Simulation summary

Crystal; Symmetry; Functional; Remark; Result
CdAsP; I212121; r2SCAN; -; "unit cell volume 285.8 Å³; number of formula units Z 4; volume per atom 23.82 Å³"
WN; P63mc; PET-OMat-S (machine-learned potential); -; "unit cell volume (Z = 8) 163.9 Å³; volume per atom 10.24 Å³"
Fe4O5; Cmcm; PBEsol; not the ground state; cell volume (36 atoms) 333.3 Å³
indium gallium scandium nitride In4GaScN6; P3; r2SCAN; -; "cell volume V 176.1 Å³; number of formula units Z 1"
RuAg4 intermetallic; R-3m; PBEsol; -; unit cell volume (hexagonal axes, Z = 3) 237.9 Å³
lithium hydrogen difluoride; I-4m2; r2SCAN; -; unit cell volume (8 atoms) 83.12 Å³
La2NO2PPd2; P4mm; optPBE-vdW; -; "unit-cell volume 138.5 Å³; number of formula units Z 1"
yttrium gallium oxide YGa3O6; R3; PET-OMat-S (machine-learned potential); -; "volume of the conventional unit cell (hexagonal axes) 333.6 Å³; number of atoms in the cell 30"
L12 Cu3Pt; -; SevenNet-0 (machine-learned potential); -; "volume of the unit cell (Z = 1) 51.42 Å³; volume per atom 12.86 Å³"
barium rhodium hydride Ba2RhH5; P4/nmm; r2SCAN; -; "unit cell volume 259.5 Å³; number of formula units Z 2"
wurtzite zinc(II) oxide; -; PBEsol; -; "conventional cell volume (4 atoms) 47.11 Å³; volume per atom 11.78 Å³"
orthorhombic germanium monoselenide; -; rev-vdW-DF2; -; volume of the unit cell (8 atoms) 188.7 Å³
Ba2SrMnO6; Fm-3m; SevenNet-l3i5 (machine-learned potential); -; "cell volume 639.9 Å³; number of formula units Z 4; volume per atom 16.00 Å³"
CsCl-type AuZn; -; PBE; -; "conventional cell volume 32.10 Å³; number of atoms in the cell 2; volume per atom 16.05 Å³"
tetragonal SiS2; I-42d; PBE0-1/3; -; "volume of the unit cell 266.0 Å³; number of formula units Z 4; volume per atom 22.16 Å³"
MgHfZrPd intermetallic; P4mm; r²SCAN+SOC; -; "unit cell volume 79.58 Å³; number of atoms in the cell 4; volume per atom 19.90 Å³"